Simulation summary

Hf3O (P6322, hexagonal) / PBEsol / conventional cell volume: 133.2 Å³ / number of atoms in the cell: 8 / volume per atom: 16.65 Å³
Ba2Be2HfO6 (C222, orthorhombic) / r2SCAN / conventional cell volume (22 atoms): 304.9 Å³
Y3GaN (Pm-3m, cubic) / HSE06 / conventional cell volume (5 atoms): 105.9 Å³ / volume per atom: 21.18 Å³
Ta3Ag (Pm-3m, cubic) / PBEsol / conventional cell volume: 69.36 Å³ / number of atoms in the cell: 4 / volume per atom: 17.34 Å³
V2C (P-3m1) / SevenNet-0 (machine-learned potential) / conventional cell volume: 32.97 Å³ / number of atoms in the cell: 3
Cd2SeTe (P4/mmm, tetragonal) / MACE-MPA-0 (machine-learned potential) / conventional cell volume: 105.7 Å³ / number of formula units Z: 1
PtGe (R-3m, rhombohedral) / r2SCAN / conventional cell volume (hexagonal axes): 211.1 Å³ / number of formula units Z: 6
RbGaH4 (F-43m, cubic) / PBEsol / conventional cell volume (Z = 4): 404.7 Å³ / volume per atom: 16.86 Å³
C15 HoRh2 / rVV10 / conventional cell volume: 435.4 Å³ / number of atoms in the cell: 24 / volume per atom: 18.14 Å³
A15 Nb3Si (Pm-3n) / PBEsol / conventional cell volume: 129.5 Å³ / number of formula units Z: 2 / volume per atom: 16.19 Å³
InAl(BO3)2 (R-3, rhombohedral) / r2SCAN / conventional cell volume (hexagonal axes): 273.9 Å³ / number of formula units Z: 3 / volume per atom: 9.130 Å³
Ti6Al2C (Fm-3m, cubic) / r²SCAN+D3(BJ) / conventional cell volume: 546.5 Å³ / number of formula units Z: 4 / volume per atom: 15.18 Å³
NaLiZnS2 (Amm2) / r2SCAN / conventional cell volume: 191.5 Å³ / number of formula units Z: 2 / volume per atom: 19.15 Å³
Y2AlGaO6 (P21/c, monoclinic) / HISS / conventional cell volume: 208.5 Å³ / number of formula units Z: 2
TiVO4 (R-3m, rhombohedral) / CHGNet 0.3.0 (machine-learned potential) / conventional cell volume (hexagonal axes): 168.1 Å³ / number of atoms in the cell: 18
InAlPAs (Cm, monoclinic) / r2SCAN / conventional cell volume (16 atoms): 386.8 Å³ / volume per atom: 24.17 Å³